Simulation summary

Mo₃Y₂Ge₄ (P2₁/c); DFT-r2SCAN; calculated band gap: 0.0 eV
MgHgSi2P4 (I-4), As on Si's site, site 2d at 0 0.5 0.75; r2SCAN with HSE06 band edges; emission FWHM at 300 K for hole capture in charge state 0: 0.27 eV
CdNbO3Cl (Pnma); r2SCAN+rVV10; ΔH_f: -2.3 eV per atom
Mn₂Se₃S (P3̄m1); r2SCAN with spin–orbit coupling; μ₀H_a: 3.5 T; hardness parameter κ: 1.74; upper bound on (BH)_max: 67 kJ/m³; spin magnetization μ₀M: 0.58 T